Calculated properties

## TiRhSn (P63/mmc)
DFT-r2SCAN results
energy above the hull (EAH): 74 meV/atom
atomization energy per atom: 5.09 eV per atom
DOS at the Fermi level: 0.49 per eV per atom
unenhanced Sommerfeld coefficient γ: 3.45 mJ/(mol K²)
volumetric mass density: 8.88 g/cm³
formation energy with SOC: -0.625 eV per atom

## Ta5Nb6Sb (Immm)
DFT-r2SCAN results
energy above the hull (EAH): 86 meV/atom
atomization energy per atom: 6.79 eV per atom
DOS at the Fermi level: 1.15 per eV per atom
unenhanced Sommerfeld coefficient γ: 32.5 mJ/(mol K²)
volumetric mass density: 12.02 g/cm³
formation energy with SOC: -0.053 eV per atom